Task: estimate the r²SCAN+rVV10 result for Zr5Sb3 (P6_3/mcm, no. 193).
Answer: elongation of the equilibrium crystal shape 1, Wulff shape flatness 1.113, largest {hkl} Wulff area fraction 28 %, Wulff-averaged surface energy 1.45 J/m2, E_f of a 5 nm nanoparticle -0.544 eV atom⁻¹ and Wulff crystal sphericity 0.97

Task: estimate the r2SCAN meta-GGA result for La5InGe2 (I4/mcm, no. 140).
Answer: logarithmic volume derivative of the magnetic moment 1.41 and K 36.3 GPa

Q: What does HSE06 with spin–orbit coupling give for the AlSb/AlAsSb (75% Sb) heterojunction, strained to InAs (001)?
A: The conduction band offset (AlAs0.25Sb0.75 relative to AlSb) is -0.145 eV, the valence band offset (AlSb relative to AlAs0.25Sb0.75) is 0.137 eV, the theoretical band gap E_g of AlSb is 1.419 eV and the theoretical band gap E_g of AlAs0.25Sb0.75 is 1.412 eV.

Q: What does HSE06 hybrid DFT give for Tl2YNpCl8 (P2/m, no. 10)?
A: The theoretical direct band gap is 3.37 eV.

Q: What does HSE06 hybrid DFT give for Sr2CdSbP (Cmc2_1, no. 36)?
A: The theoretical bandgap energy is 1.03 eV.

Task: estimate the r2SCAN meta-GGA result for Sc4Co3Ga16 (P4/mmm, no. 123).
Answer: ρλ along the worst axis 90.3 ×10⁻¹⁶ Ω m²

Task: estimate the r2SCAN meta-GGA result for NaPbPdO4 (C2/c, no. 15).
Answer: E_above_hull 54 meV atom⁻¹, crystal binding energy relative to isolated atoms 3.76 eV atom⁻¹, calculated density 6.73 g cm⁻³ and DFT+SOC formation energy -0.965 eV atom⁻¹

Q: What does r2SCAN meta-GGA give for ZrIrPtIn (I-4m2)?
A: The ρλ along the worst axis is 79.4 ×10⁻¹⁶ Ω m².

Q: What does HSE06 hybrid DFT give for La4Ga3FeO12 (P-1, no. 2)?
A: The Hill shear modulus is 88.32 GPa, the E_Hill is 227.3 GPa, the highest spin moment of any atom is 4.147 μB, the Poisson's ratio ν_H in the Hill approximation is 0.287, the aggregate compressional wave velocity V_P is 6.467 km s⁻¹ and the speed of sound (shear waves, polycrystal) is 3.535 km s⁻¹.

Task: estimate the r2SCAN meta-GGA result for Ti6N5 (C2/m, no. 12).
Answer: absorption cross section per particle volume (C_abs/V) for a small sphere immersed in water, 400 to 700 nm 22 μm²/μm³ and absorption cross section per particle volume (C_abs/V) for a small sphere immersed in water, 700 to 1350 nm 3.3 μm²/μm³

Q: What does r2SCAN meta-GGA give for Na3Y(CO3)3 (Ama2, no. 40) (remark: signs depend on the cell's orientation)?
A: The piezoelectric constant e15 is -0.10 C/m2, the piezoelectric constant e24 is -0.27 C/m2, the piezoelectric constant e31 is -0.16 C/m2, the piezoelectric constant e32 is -0.28 C/m2 and the piezoelectric constant e33 is 0.07 C/m2.

Q: What does r2SCAN meta-GGA give for double perovskite Sr2GdRuO6?
A: The mean on-site interatomic force constant (IFC) for Sr is 97 N/m, the mean on-site interatomic force constant (IFC) for Gd is 247 N/m, the mean on-site interatomic force constant (IFC) for Ru is 548 N/m and the mean on-site interatomic force constant (IFC) for O is 167 N/m.

Task: estimate the r2SCAN meta-GGA result for Ag2CdSiS4 (I-42m, no. 121) (remark: doubtful: two programs disagree under PBEsol).
Answer: direction-averaged hole mass m_h (harmonic mean) 0.972 m0

Q: What does r2SCAN meta-GGA give for Y5Ir2Zn (I4/mcm, no. 140)?
A: The unscreened Drude plasma energy is 2.56 eV, the unscreened plasma energy (minimum over polarisation directions) is 2.39 eV, the energy of the lowest plasmon mode is 12.71 eV, the Q_LSP (−ε′/ε″) at 633 nm is 0.29, the total solar absorptance of an opaque surface is 39 % and the daylight transmission at 10 nm thickness is 27 %.

Q: What does r2SCAN meta-GGA give for ScZnBi (I4/mmm) (on the lattice of TiZnBi)?
A: The theoretical bandgap energy is 0.00 eV.

Q: What does r²SCAN with spin–orbit coupling give for Sn2Cl3F (C2/m, no. 12)?
A: The spin splitting of the valence band is 0.00 meV, the valence-band spin-splitting coefficient α is 0.00 eV Å, the CB spin splitting is 0.00 meV and the CB spin-splitting coefficient α is 0.00 eV Å.